Task: estimate the r2SCAN result for ZrCu₃Zn [P2₁/m, No. 11].
Answer: interband ε2 (0.5 eV) 95, interband ε2 (0.75 eV) 58, interband ε2 (1 eV) 40, interband ε2 (1.25 eV) 37, interband ε2 (1.5 eV) 27 and interband ε2 (2 eV) 18

Task: estimate the r2SCAN result for Hf₄AlC₂Sb [P6̄m2, No. 187].
Answer: interband ε2 (0.5 eV) 54, interband ε2 (0.75 eV) 51, interband ε2 (1 eV) 33, interband ε2 (1.25 eV) 25, interband ε2 (1.5 eV) 23 and interband ε2 (2 eV) 15

Q: What does r2SCAN give for dihafnium sulfide [P6₃/mmc, No. 194]?
A: The interband ε2 (0.5 eV) is 5.1, the interband ε2 (0.75 eV) is 10, the interband ε2 (1 eV) is 14, the interband ε2 (1.25 eV) is 18, the interband ε2 (1.5 eV) is 18 and the interband ε2 (2 eV) is 21.

Q: What does r2SCAN give for BaAg₂Sn₂ [C2/m, No. 12]?
A: The interband ε2 (3 eV) is 9.6 and the interband ε2 (5 eV) is 6.6.